Simulation summary

At the r2SCAN level, orthorhombic Ca2RhO3 in Immm shows an average spin moment per Rh atom including induced moments of 0.99 μB.
At the r2SCAN level, a statistically disordered mixed crystal of Zr1.875Rh1.125N4 in Pnma shows a mixing energy per atom (ΔE_mix) of 100.7 meV/atom, an alloy interaction parameter of 1.003 eV per shared site, a net spin magnetization of 0.06 μ_B/atom, a density of 7.04 g cm⁻³ and a relative volume deviation from Vegard's law of -0.7 %.